{"compound": "Am2SnS5", "space_group": "Pbam", "method": "r2SCAN meta-GGA", "absolute value of the spin moment μS at the Am site (SOC included) [μB]": 5.75, "net μ_spin (SOC) [μB per formula unit]": 11.69}
{"compound": "Fe2Pt", "space_group": "Pnma", "method": "r2SCAN meta-GGA", "absolute value of the spin moment μS at the Fe site (SOC included) [μB]": 3.09, "absolute value of the spin moment μS at the Pt site (SOC included) [μB]": 0.38, "net μ_spin (SOC) [μB per formula unit]": 6.30}
{"compound": "trigonal KSrNpBr6", "space_group": "P-31c, trigonal", "method": "r2SCAN+U", "absolute value of the spin moment μS at the Np site (SOC included) [μB]": 3.65, "net μ_spin (SOC) [μB per formula unit]": 3.88}
{"compound": "triclinic Ag2HgAuI6", "space_group": "P1, triclinic", "method": "r2SCAN+rVV10", "absolute value of the spin moment μS at the Au site (SOC included) [μB]": 0.24}
{"compound": "orthorhombic SrCuPuS3", "space_group": "Cmcm, orthorhombic", "method": "r2SCAN meta-GGA", "absolute value of the spin moment μS at the Pu site (SOC included) [μB]": 4.56, "net μ_spin (SOC) [μB per formula unit]": 4.85}
{"compound": "tetragonal Cs4OsO4", "space_group": "I4/m, tetragonal", "method": "r2SCAN meta-GGA", "absolute value of the spin moment μS at the Os site (SOC included) [μB]": 0.79}
{"compound": "trigonal BaHgPaBr6", "space_group": "P-31c, trigonal", "method": "r2SCAN+rVV10", "absolute value of the spin moment μS at the Pa site (SOC included) [μB]": 0.90, "net μ_spin (SOC) [μB per formula unit]": 0.93}
{"compound": "CsPbPuI6", "space_group": "P312", "method": "r2SCAN+U", "absolute value of the spin moment μS at the Pu site (SOC included) [μB]": 4.76, "net μ_spin (SOC) [μB per formula unit]": 4.86}
{"compound": "orthorhombic Sr2ZnNpS5", "space_group": "Cmc21, orthorhombic", "method": "r2SCAN meta-GGA", "absolute value of the spin moment μS at the Np site (SOC included) [μB]": 2.75}
{"compound": "trigonal MgThNpO6", "space_group": "P-31c, trigonal", "method": "r2SCAN+U", "absolute value of the spin moment μS at the Np site (SOC included) [μB]": 0.98}
{"compound": "tetragonal RaFe2CmO5", "space_group": "P4/mmm, tetragonal", "method": "r2SCAN+U", "absolute value of the spin moment μS at the Fe site (SOC included) [μB]": 3.67, "absolute local spin moment on curium including SOC [μB]": 6.34}
{"compound": "monoclinic CaCo4(TeO3)4Cl2", "space_group": "C2/c, monoclinic", "method": "r2SCAN+U+rVV10", "absolute value of the spin moment μS at the Co site (SOC included) [μB]": 2.57}
{"compound": "orthorhombic WFeB", "space_group": "Pnma, orthorhombic", "method": "r2SCAN meta-GGA", "absolute value of the spin moment μS at the Fe site (SOC included) [μB]": 1.99}
{"compound": "monoclinic Ac5Os2O12", "space_group": "C2/m, monoclinic", "method": "r2SCAN meta-GGA", "absolute value of the spin moment μS at the Os site (SOC included) [μB]": 0.65}
{"compound": "hexagonal LaCo6Sn6", "space_group": "P6/mmm, hexagonal", "method": "r2SCAN meta-GGA", "absolute value of the spin moment μS at the Co site (SOC included) [μB]": 1.49}
{"compound": "orthorhombic NpI3Cl", "space_group": "Cmcm, orthorhombic", "method": "r2SCAN+rVV10", "absolute value of the spin moment μS at the Np site (SOC included) [μB]": 2.76}
{"compound": "monoclinic BaPuCl4", "space_group": "C2/c, monoclinic", "method": "r2SCAN+rVV10", "absolute value of the spin moment μS at the Pu site (SOC included) [μB]": 5.19, "net μ_spin (SOC) [μB per formula unit]": 5.85}
{"compound": "monoclinic Na2UPuS4", "space_group": "P2/m, monoclinic", "method": "r2SCAN meta-GGA", "absolute value of the spin moment μS at the U site (SOC included) [μB]": 2.32, "absolute value of the spin moment μS at the Pu site (SOC included) [μB]": 4.67, "net μ_spin (SOC) [μB per formula unit]": 7.73}
{"compound": "monoclinic BiVO3F", "space_group": "P21/c, monoclinic", "method": "r2SCAN+U", "absolute value of the spin moment μS at the V site (SOC included) [μB]": 0.73, "net μ_spin (SOC) [μB per formula unit]": 1.00}
{"compound": "rhombohedral RbBe2PuF8", "space_group": "R32, rhombohedral", "method": "r2SCAN meta-GGA", "absolute value of the spin moment μS at the Pu site (SOC included) [μB]": 4.25, "net μ_spin (SOC) [μB per formula unit]": 4.86}
{"compound": "rhombohedral Mn3PtO8", "space_group": "R-3m, rhombohedral", "method": "r2SCAN+U+rVV10", "absolute value of the spin moment μS at the Mn site (SOC included) [μB]": 2.75, "net μ_spin (SOC) [μB per formula unit]": 9.00}
{"compound": "rhombohedral La21Cr8Sn7C12", "space_group": "R3m, rhombohedral", "method": "r2SCAN meta-GGA", "absolute value of the spin moment μS at the C site (SOC included) [μB]": 0.13, "net μ_spin (SOC) [μB per formula unit]": 1.18}
{"compound": "RbFeNbTe3", "space_group": "P21/m", "method": "r2SCAN+rVV10", "absolute value of the spin moment μS at the Fe site (SOC included) [μB]": 2.95, "absolute value of the spin moment μS at the Nb site (SOC included) [μB]": 0.71, "net μ_spin (SOC) [μB per formula unit]": 2.00}
{"compound": "tetragonal TiMnPt6", "space_group": "P4/mmm, tetragonal", "method": "r2SCAN meta-GGA", "absolute value of the spin moment μS at the Mn site (SOC included) [μB]": 4.16, "absolute value of the spin moment μS at the Pt site (SOC included) [μB]": 0.15, "net μ_spin (SOC) [μB per formula unit]": 5.00}
{"compound": "tetragonal AcFePH", "space_group": "P4/nmm, tetragonal", "method": "r2SCAN meta-GGA", "absolute value of the spin moment μS at the Fe site (SOC included) [μB]": 2.86, "net μ_spin (SOC) [μB per formula unit]": 2.92}
{"compound": "Hf2MnGa6", "space_group": "C2/m", "method": "r2SCAN meta-GGA", "absolute value of the spin moment μS at the Mn site (SOC included) [μB]": 3.00, "net μ_spin (SOC) [μB per formula unit]": 3.00}
{"compound": "monoclinic CrAu8Zn2", "space_group": "C2/m, monoclinic", "method": "r2SCAN meta-GGA", "absolute value of the spin moment μS at the Cr site (SOC included) [μB]": 3.74, "net μ_spin (SOC) [μB per formula unit]": 3.98}
{"compound": "monoclinic Hg2PdNpO6", "space_group": "C2/m, monoclinic", "method": "r2SCAN meta-GGA", "absolute value of the spin moment μS at the Np site (SOC included) [μB]": 0.89}
{"compound": "trigonal AlRhIrO6", "space_group": "P-31c, trigonal", "method": "r2SCAN meta-GGA", "absolute value of the spin moment μS at the Rh site (SOC included) [μB]": 0.40, "absolute value of the spin moment μS at the Ir site (SOC included) [μB]": 0.65, "absolute value of the spin moment μS at the O site (SOC included) [μB]": 0.20, "net μ_spin (SOC) [μB per formula unit]": 2.69}
{"compound": "rhombohedral Ag6PbF12", "space_group": "R-3, rhombohedral", "method": "r2SCAN meta-GGA", "absolute value of the spin moment μS at the Ag site (SOC included) [μB]": 0.22, "net μ_spin (SOC) [μB per formula unit]": 1.94}
{"compound": "cubic Pa3PuO8", "space_group": "Pm-3m, cubic", "method": "r2SCAN meta-GGA", "absolute value of the spin moment μS at the Pa site (SOC included) [μB]": 0.17, "absolute value of the spin moment μS at the Pu site (SOC included) [μB]": 4.23, "net μ_spin (SOC) [μB per formula unit]": 5.47}
{"compound": "tetragonal Co3Pt4Cu", "space_group": "P4/mmm, tetragonal", "method": "r2SCAN meta-GGA", "absolute value of the spin moment μS at the Co site (SOC included) [μB]": 2.20, "net μ_spin (SOC) [μB per formula unit]": 7.53}